According to DFT-r2SCAN, HfTi₄C₄P (#139) (constrained to the HfZr₄C₄P lattice) has a density of states within about 0.2 eV of the Fermi level of 0.225 states/eV per atom.